Compound	Symmetry	Theory	Result
Ag2CdSiSTe3	Cm	r2SCAN+SOC	volume of the conventional unit cell 463.2 Å³; number of atoms in the cell 16
Rh2NiTi3	P4/mmm	DFT (LDA)	volume of the conventional unit cell 81.88 Å³; number of formula units Z 1
TiBeNaCl7	C2/m	r2SCAN+U	volume of the conventional unit cell 1268 Å³; number of formula units Z 4
Co2CdF6	P-31m	hybrid DFT (HSE06)	volume of the conventional unit cell 116.8 Å³; number of atoms in the cell 9
Mg4CaS5	C2/m	DFT (r2SCAN)	volume of the conventional unit cell 373.8 Å³; number of formula units Z 2
Nb2Ta3CN4	P-6m2	DFT-PBEsol	volume of the conventional unit cell (Z = 1) 107.5 Å³; volume per atom 10.75 Å³
Bi4NiPdCs4	C2/m	PET-OMat-S (machine-learned potential)	volume of the conventional unit cell 849.6 Å³; number of atoms in the cell 20; volume per atom 42.48 Å³
ScCsSSe	R3m	BLYP	volume of the conventional unit cell (hexagonal axes) 356.1 Å³; number of atoms in the cell 12; volume per atom 29.67 Å³
NbCsN2	Fd-3m	hybrid DFT (HSE06)	volume of the conventional unit cell (Z = 8) 696.6 Å³
MgCdSn2O4	P3m1	DFT-PBEsol	volume of the conventional unit cell 129.7 Å³; number of formula units Z 1; volume per atom 16.21 Å³
15R-ZnS	-	r2SCANh	volume of the conventional unit cell (hexagonal axes, Z = 15) 587.7 Å³; volume per atom 19.59 Å³
MnN	I4/mmm	DFT-PBEsol	volume of the conventional unit cell 34.12 Å³; number of atoms in the cell 4; volume per atom 8.530 Å³